Computed values

Within revTPSS, B1 chromium monocarbide (remark: other calculations of this phase find no net moment) is found to have a magnetic moment of 1.65 μB/formula unit.
KAgTe (P6₃/mmc, #194) was studied in r2SCAN+rVV10, where its magnetic moment equals 0.00 μB/formula unit.
LiTe₂ (Pa3̄, #205) was studied in GGA-PBE, where its magnetic moment equals 0.00 μB/formula unit.
Within r2SCAN meta-GGA, scheelite-type lithium yttrium tungstate (I4̄, #82) is found to have a magnetic moment of 0.00 μB/formula unit.
La₂Mn₃Sn₅ (Ibam, #72) was studied in r2SCAN meta-GGA, where its magnetic moment equals 0.00 μB/formula unit.
Within r2SCAN meta-GGA, Ti₃Fe₅Co₄Si₄ (Fm3̄m, #225) is found to have a magnetic moment of 0.00 μB/formula unit.
Within r2SCAN meta-GGA, ZrCuAl (Imma) is found to have a magnetic moment of 1.05 μB/formula unit.
alpha-HFeO₂ was studied in r2SCAN+rVV10, where its magnetic moment equals 0.00 μB/formula unit.
KCaCo₄As₄ (P4/mmm, #123) was studied in r2SCAN meta-GGA, where its magnetic moment equals 0.00 μB/formula unit.
Within r2SCAN meta-GGA, La₂Co₁₂P₇ (P6̄, #174) is found to have a magnetic moment of 9.43 μB/formula unit.
Within r2SCAN meta-GGA, Rb₃Cr₂H₉ (R3m, #160) is found to have a magnetic moment of 0.00 μB/formula unit.
Within GGA-PBEsol, Pa₃Si (Pm3̄m, #221) is found to have a magnetic moment of 0.00 μB/formula unit.
Ni₂Pt₃Ag (P3̄m1, #164) was studied in r2SCAN meta-GGA, where its magnetic moment equals 2.65 μB/formula unit.
TiSeBr (P21/m) was studied in r2SCAN+rVV10, where its magnetic moment equals 0.00 μB/formula unit.
Ba₂MgIrO₆ (P3̄m1, #164) was studied in r2SCAN meta-GGA (remark: the magnetic order is undecided), where its magnetic moment equals 0.00 μB/formula unit.
Rb₃Au₄ (Cmcm, #63) was studied in r2SCAN+rVV10, where its magnetic moment equals 0.00 μB/formula unit.
Within r2SCAN meta-GGA, double perovskite barium indium niobate is found to have a magnetic moment of 0.00 μB/formula unit.
Within AM05, MnFeCo₂Pt₂Ni₂ (P4/mmm, #123) (remark: another spin order may be lower) is found to have a magnetic moment of 10.95 μB/formula unit.
MgZn₄O₅ (P3m1, #156) was studied in r2SCANh, where its magnetic moment equals 0.00 μB/formula unit.
CoNi4Cu2 (C2/m) was studied in HSE06 hybrid DFT (remark: doubtful: the cell isn't fully relaxed; another spin order may be lower), where its magnetic moment equals 5.19 μB/formula unit.
Within r2SCAN+rVV10, perovskite holmium scandate (remark: 4f moments left out) is found to have a magnetic moment of 0.00 μB/formula unit.
Within MS1, MnPb (P213) (remark: another spin order may be lower) is found to have a magnetic moment of 4.03 μB/formula unit.
Within optB88-vdW, MnFe₂CoNi₁₂ (R3̄m, #166) (remark: another spin order may be lower) is found to have a magnetic moment of 17.47 μB/formula unit.
Within r2SCAN meta-GGA, Hf₃TiC₄ (Pm3̄m, #221) is found to have a magnetic moment of 0.00 μB/formula unit.